Computed values

PBEsol+DMFT gives dicobalt nitride (Co2N) (space group Pnnm) (under biaxial strain of +2.4% in the (001) plane) an electronic specific-heat coefficient γ of 15.954 mJ/(mol K²).
r²SCAN, harmonic, at constant volume gives ScZrFe4 (space group F-43m) an isochoric heat capacity at 298 K from r2SCAN harmonic lattice dynamics of 137.4 J/(mol K).